Calculated properties

Task: estimate the B3LYP result for intermetallic ScOs2 (space group P6_3/mmc).
Answer: formation energy -0.52 eV per atom

Task: estimate the HSE06+BSE result for Cs3ScF6 (cesium hexafluoroscandate) (space group Fm-3m).
Answer: binding energy of the lowest direct exciton 2.319 eV, energy of the lowest bright exciton 6.213 eV and refractive index at 589 nm with excitons 1.557

Task: estimate the DFT (r2SCAN) result for intermetallic YPtAgAu (space group F-43m).
Answer: nearest neighbours (Ag–Au) 2.93 Å, nearest neighbours (Pt–Ag) 2.93 Å and nearest neighbours (Y–Pt) 2.93 Å

Q: What does DFT (r2SCAN) give for the rubidium ruthenium hydride Rb4RuH6 (space group R-3c)?
A: The electron density of states mass is 0.55 m_e, the effective density of conduction states at 300 K is 1e+19 per cm³, the distance to the next conduction band is 0.93 eV, the hole mass is 4.6 m_e, the hole density of states mass is 7.9 m_e and the effective density of valence states at 300 K is 5.6e+20 per cm³.

Task: estimate the DFT (r2SCAN) result for the zirconium vanadium titanium silicide Zr2VTiSi4 (space group Pm).
Answer: volume 15.9 Å³ per atom

Q: What does r2SCAN+rVV10 give for YCl2 (yttrium dichloride) (space group R3m)?
A: The bulk over shear modulus is 1.71, the longitudinal sound speed is 3.75 km/s, the transverse sound speed is 2.15 km/s, the mean sound speed is 2.39 km/s, the Debye temperature is 242 K and the minimum lattice thermal conductivity is 0.52 W/(m K).

Q: What does DFT (r2SCAN) give for the strontium nickel phosphide SrNiP2 (space group Cmcm)?
A: The permittivity at 633 nm (ε1) is -0.33 and the permittivity at 633 nm (ε2) is 11.

Q: What does DFT (r2SCAN) give for the silver copper fluoride AgCu2F6 (space group P2_1/c)?
A: The net magnetic moment is 0.00 μB per atom.

Q: What does DFT (r2SCAN) give for intermetallic LaSc2Pt2 (space group I4/mmm)?
A: The colour CIELAB (L*) is 77, the colour CIELAB (a*) is -5, the colour CIELAB (b*) is 16 and the colour CIELAB (C*) is 17.

Task: estimate the DFT (r2SCAN) result for Zr3NiPd3As4 (space group Pm).
Answer: formation energy -0.90 eV per atom

Q: What does HSEsol+SOC give for CaZn2Ag2 (space group I4/mmm)?
A: The theoretical band gap is 0.00 eV.

Q: What does EAM (force field) give for intermetallic Ti3TaMoAl (space group I4/mmm) (remark: doubtful: it relaxed to a cell whose proportions differ from the given one's by over 8%)?
A: The shear modulus (Hill average) is 46.30 GPa, the Young's modulus (Hill average) is 123.5 GPa, the elastic constant C11 is 207.6 GPa, the elastic constant C12 is 64.98 GPa, the elastic constant C13 is 110.1 GPa and the elastic constant C33 is 137.4 GPa.

Task: estimate the hybrid DFT (HSE06) result for HgZnO2 (space group R-3m).
Answer: formation energy -0.82 eV per atom

Q: What does DFT (r2SCAN) give for Hf2TiInN (space group P4/mmm)?
A: The unscreened plasma energy of free electrons is 1.84 eV, the lowest plasmon is 16.40 eV, the sunlight absorbed by an opaque piece is 48 %, the daylight through a 10 nm film is 23 %, the width of hyperbolic range is 0.00 eV and the mean interband ε2 from 800 to 2500 nm is 33.

Task: estimate the r2SCAN + spin-orbit coupling result for holes in strontium palladium oxide Sr4PdO6 (space group R-3c).
Answer: highest power factor over relaxation time (300 K) 8.2 ×10¹⁰ W/(m K² s), highest power factor over relaxation time (600 K) 14 ×10¹⁰ W/(m K² s) and highest power factor over relaxation time (900 K) 17 ×10¹⁰ W/(m K² s)

Task: estimate the DFT (PBEsol) result for the zirconium ruthenium germanide Zr3Ru4Ge4 (space group Immm).
Answer: formation energy -0.64 eV per atom

Q: What does r2SCAN+rVV10 give for C10H8N4S (space group P3221)?
A: The nearest neighbours (C–H) is 1.08 Å, the nearest neighbours (C–N) is 1.31 Å, the nearest neighbours (C–C) is 1.37 Å and the nearest neighbours (C–S) is 1.70 Å.

Task: estimate the DFT (r2SCAN) result for CsZrBS4 (space group P2_1/m).
Answer: electron mass (along b) 0.75 m_e, electron mass (at 19° from a) 1.9 m_e and electron mass (at 19° from the normal to the ab plane) 6.6 m_e

Task: estimate the Boltzmann equation in r2SCAN result for the gold indium selenide AuInSe2 (space group I-42m).
Answer: share of the lattice thermal conductivity that is tunnelling between modes at 300 K by the Boltzmann equation in r2SCAN 4.51 %, ratio of the best direction's lattice thermal conductivity to the worst's at 300 K by the Boltzmann equation in r2SCAN 3.12, lattice thermal conductivity in its worst direction at 300 K by the Boltzmann equation in r2SCAN 1.08 W/(m K), mean width of the phonons, as a share of their frequency, at 300 K by the Boltzmann equation in r2SCAN 1.84 % and mean lattice thermal conductivity in r2SCAN at 300 K 2.61 W/(m K)

Q: What does hybrid DFT (HSE06) give for P3N3Cl3F3 (space group Cmc21)?
A: The theoretical least direct gap is 7.04 eV and the theoretical band gap with spin-orbit coupling is 6.94 eV.

Q: What does DFT (r2SCAN) give for Tl2RhF5 (space group C2/c)?
A: The field gradient Vzz (Tl) is 5.81 ×10²¹ V/m², the field gradient's asymmetry (Tl) is 0.60, the field gradient Vzz (Rh) is 9.00 ×10²¹ V/m² and the field gradient's asymmetry (Rh) is 0.31.

Task: estimate the DFT (r2SCAN) result for intermetallic Ta2NbAu2 (space group I4/mmm).
Answer: shear modulus 70.6 GPa, Young's modulus 190 GPa, Poisson ratio 0.34, density 16 g/cm³, hydrostatic bulk modulus 203 GPa and universal anisotropy index 0.56

Task: estimate the DFT (r2SCAN) result for the sodium palladium iridium fluoride Na2PdIrF8 (space group P-1).
Answer: electron density of states mass 19 m_e, effective density of conduction states at 300 K 2e+21 per cm³, distance to the next conduction band of its spin 1.01 eV, distance to the conduction bottom of the other spin 0.98 eV, hole mass 23 m_e and hole density of states mass 14 m_e

Q: What does DFT (r2SCAN) give for Ba2Sr(AsO4)2 (space group R-3m)?
A: The mean Bader charge (Ba) is 1.64 e, the mean Bader charge (Sr) is 1.70 e, the mean Bader charge (As) is 2.79 e and the mean Bader charge (O) is -1.32 e.

Task: estimate the DFT (r2SCAN) result for Be4TeO7 (space group F-43m).
Answer: electron Frohlich coupling 1.17, electron polaron binding 133 meV, electron polaron mass 0.43 m_e, hole Frohlich coupling 2.94, hole polaron binding 342 meV and hole polaron mass 4.9 m_e

Q: What does HSE06 + spin-orbit coupling give for KAg2SbS4 (space group I-42m)?
A: The undoped Seebeck coefficient (a, 600 K) is -339 μV/K, the undoped Seebeck coefficient (a, 900 K) is -229 μV/K, the undoped Seebeck coefficient (c, 600 K) is -570 μV/K and the undoped Seebeck coefficient (c, 900 K) is -392 μV/K.

Task: estimate the GW (G₀W₀@r2SCAN) result for the magnesium manganese sulfide Mg4MnS5 (space group C2/m).
Answer: theoretical least direct gap 4.08 eV, theoretical band gap with spin-orbit coupling 3.96 eV, quasiparticle weight at valence top 0.76 and quasiparticle weight at conduction bottom 0.81

Task: estimate the DFT (r2SCAN) result for Au2InSn3 (space group Ibam).
Answer: states at the Fermi level per eV per atom of its element (Au 5d) 0.10, states at the Fermi level per eV per atom of its element (In 5s) 0.13, states at the Fermi level per eV per atom of its element (In 5p) 0.34, states at the Fermi level per eV per atom of its element (Sn 5s) 0.12 and states at the Fermi level per eV per atom of its element (Sn 5p) 0.41

Q: What does r2SCAN+rVV10 with HSE06 band edges give for trigonal TiS2(0001) covered by orthorhombic FeAl3Si2(100) (remark: this method failed a lab check: a barrier's change between two metals on one substrate)?
A: The electron barrier is 0.23 eV and the hole barrier is 0.39 eV.

Q: What does r2SCAN+D3(BJ) give for C12H10Br2CdN2O4 (space group P-1) (lattice fixed to that of C12H10Cl2CdN2O4) (remark: doubtful)?
A: The hole mass (harmonic mean over directions) is 1.150 m_e.

Q: What does DFT (PBEsol) give for Pb5Sb2OTe (space group P4/mmm)?
A: The theoretical band gap is 0.00 eV.

Task: estimate the PBEsol+U result for Ca2RuO4 (dicalcium ruthenate) (space group Pbca).
Answer: highest polar longitudinal frequency 709 cm-1